First-principles data

At the DFT-LDA level, cubic ordered ScAs<sub>0.75</sub>P<sub>0.25</sub> (space group Pm-3m) shows a ΔH<sub>mix</sub> relative to ScAs (Fm-3m) and ScP (Fm-3m) of 8.093 meV atom⁻¹.